First-principles data

Within DFT-r2SCAN, Mn4AuSiC2 in P-6m2 is found to have an energy above hull of 158 meV/atom, a cohesive energy of 4.63 eV/atom, a states at Fermi level of 0.35 per eV per atom, an unenhanced Sommerfeld coefficient of 6.64 mJ/(mol K²), a density of 8.57 g/cm³ and a formation energy with spin-orbit coupling of -0.108 eV/atom.

Zr$_{2}$TaPt in P4/mmm was studied in DFT-r2SCAN, where its energy above hull equals 102 meV/atom, its cohesive energy equals 6.77 eV/atom, its states at Fermi level equals 0.78 per eV per atom, its unenhanced Sommerfeld coefficient equals 7.40 mJ/(mol K²), its density equals 12.03 g/cm³ and its formation energy with spin-orbit coupling equals -0.510 eV/atom.

NaSrP in P-62m was studied in PET-OMAD-S (machine-learned potential), where its lowest optical phonon at the zone centre (negative if imaginary) equals 89.17 cm⁻¹, its mean linear thermal expansion coefficient at 300 K equals 18.87 10⁻⁶/K, its thermal expansion coefficient across the c axis at 300 K equals 15.89 10⁻⁶/K, its thermal expansion coefficient along the c axis at 300 K equals 24.82 10⁻⁶/K, its mean Grüneisen parameter at 300 K equals 1.353 and its heat capacity at constant pressure at 300 K equals 72.69 J/(mol K).

The (11-20) surface of Ti3Cu4Al2 in P-3m1 (6.4 Å film) was studied in PBEsol+DMFT, where its electronic heat capacity coefficient γ equals 37.233 mJ/(mol K²).

YPt$_{2}$Al in Pnma was studied in DFT-r2SCAN, where its energy above hull equals 40 meV/atom, its cohesive energy equals 6.01 eV/atom, its states at Fermi level equals 0.50 per eV per atom, its unenhanced Sommerfeld coefficient equals 4.72 mJ/(mol K²), its density equals 11.55 g/cm³ and its formation energy with spin-orbit coupling equals -1.215 eV/atom.

Within DFT-PBEsol, Al$_{2}$B$_{3}$P$_{5}$ in Imm2 is found to have a lowest optical phonon at the zone centre (negative if imaginary) of 100.0 cm⁻¹, a mean linear thermal expansion coefficient at 300 K of 2.329 10⁻⁶/K, a mean Grüneisen parameter at 300 K of 0.415, a heat capacity at constant pressure at 300 K of 176.6 J/(mol K) and an entropy at 298.15 K of 153.7 J/(mol K).

PtMoO$_{4}$ in P2/c (on the lattice of NiMoO4) was studied in PBEsol+DMFT, where its electronic heat capacity coefficient γ equals 2.424 mJ/(mol K²).

CrCo$_{5}$ in Cmmm was studied in PBEsol+DMFT, where its electronic heat capacity coefficient γ equals 37.704 mJ/(mol K²).

Within DFT-r2SCAN, PtAlO$_{4}$ in I4$_{1}$md is found to have an energy above hull of 13 meV/atom, a cohesive energy of 5.12 eV/atom, a states at Fermi level of 0.13 per eV per atom, an unenhanced Sommerfeld coefficient of 1.80 mJ/(mol K²), a density of 8.03 g/cm³ and a formation energy with spin-orbit coupling of -1.699 eV/atom.

Within DFT-r2SCAN, R-diniobium pentoxide (Nb2O5) in C2/m is found to have a vibrational entropy (100 K) of 30.1 J/(mol K), a vibrational entropy (200 K) of 84.7 J/(mol K), a vibrational entropy (298 K) of 132.3 J/(mol K), a vibrational entropy (600 K) of 235.2 J/(mol K) and a vibrational entropy (1000 K) of 319.2 J/(mol K). Measurements on Nb2O5 (monoclinic) find a standard entropy of 137 J/(mol K) (298 K).

Ta$_{3}$W$_{2}$Rh in P4/mmm was studied in DFT-r2SCAN, where its energy above hull equals 31 meV/atom, its cohesive energy equals 7.78 eV/atom, its states at Fermi level equals 0.72 per eV per atom, its unenhanced Sommerfeld coefficient equals 10.14 mJ/(mol K²), its density equals 16.95 g/cm³ and its formation energy with spin-orbit coupling equals -0.240 eV/atom.

ZrZn in Pm-3m was studied in DFT-r2SCAN, where its energy above hull equals 0.0 meV/atom, its cohesive energy equals 3.90 eV/atom, its states at Fermi level equals 0.16 per eV per atom, its unenhanced Sommerfeld coefficient equals 0.74 mJ/(mol K²) and its density equals 7.09 g/cm³.